DFT results

* Sc4PtAu3 in Pmmm, neutral Au-on-Sc antisite (next to 6 Au, 2 Pt and 6 Sc), 32-atom cell: HSE06 D(E) averaged from about 0.4 eV below to about 0.4 eV above E_F 0.474 states/eV per atom
* NiCr2O4 in I41/amd, In substituting for Ni, 1 in 4: BEEF-vdW D(E) averaged from about 0.4 eV below to about 0.4 eV above E_F 0.546 states/eV per atom, spin polarisation of the electronic states near the Fermi level -9.84 %, net spin magnetic moment per cell 27.39 μ_B, largest atomic spin magnetic moment 2.816 μ_B
* Mg2Ag3Cd3 in P-6m2, neutral V_Cd center, supercell of 24 atoms: r2SCAN+D3(BJ) (remark: doubtful) D(E) averaged from about 0.4 eV below to about 0.4 eV above E_F 0.279 states/eV per atom
* RuCu3Al4 in P4/mmm, neutral Cu-on-Ru antisite, 32-atom cell: r2SCAN+D3(BJ) D(E) averaged from about 0.4 eV below to about 0.4 eV above E_F 0.269 states/eV per atom
* AgInSe2 in C2/m: LDA D(E) averaged from about 0.4 eV below to about 0.4 eV above E_F 0.360 states/eV per atom
* Sr2ZnGa4Ge3 in P-4m2: r2SCAN+SOC D(E) averaged from about 0.4 eV below to about 0.4 eV above E_F 0.251 states/eV per atom
* δ-Pd2Al3: r²SCAN D(E) averaged from about 0.4 eV below to about 0.4 eV above E_F 0.222 states/eV per atom
* YMnFeAl2C in Pmmm: AM05 D(E) averaged from about 0.4 eV below to about 0.4 eV above E_F 0.677 states/eV per atom, spin polarisation of the electronic states near the Fermi level -18.05 %, largest atomic spin magnetic moment 0.362 μ_B
* ZrMo2SiC4 in P3m1, In_Zr center, on 1 of 4 sublattice sites: MS-B86bl D(E) averaged from about 0.4 eV below to about 0.4 eV above E_F 0.391 states/eV per atom
* CrAs3Se6S2 in C2/m: r2SCAN+rVV10 D(E) averaged from about 0.4 eV below to about 0.4 eV above E_F 0.330 states/eV per atom, spin polarisation of the electronic states near the Fermi level 3.05 %, largest atomic spin magnetic moment 2.697 μ_B
* In3Au3PdSn2 in P3m1, As_Sn center (10-fold site), on 1 of 8 sublattice sites: HSE12s D(E) averaged from about 0.4 eV below to about 0.4 eV above E_F 0.318 states/eV per atom
* Rh5Fe in P4/mmm: AM05 D(E) averaged from about 0.4 eV below to about 0.4 eV above E_F 1.352 states/eV per atom, largest atomic spin magnetic moment 2.447 μ_B
* Ni2GaS3 in Cc, neutral V_S center (site 3 of 3), supercell of 36 atoms: HSE12s D(E) averaged from about 0.4 eV below to about 0.4 eV above E_F 0.272 states/eV per atom
* Sc5ZrP6 in C2/m, neutral Sc_P center (site 2 of 2), supercell of 36 atoms: r²SCAN D(E) averaged from about 0.4 eV below to about 0.4 eV above E_F 0.345 states/eV per atom
* TaTi2Nb12 in I4/m: r²SCAN D(E) averaged from about 0.4 eV below to about 0.4 eV above E_F 1.399 states/eV per atom, energy of mixing ΔE_mix (reference states: TiNb4 and TaNb4, both in space group I4/m) 0.877 meV per atom
* WGeSi in I4mm, neutral O_i center, supercell of 36 atoms: BLYP D(E) averaged from about 0.4 eV below to about 0.4 eV above E_F 0.219 states/eV per atom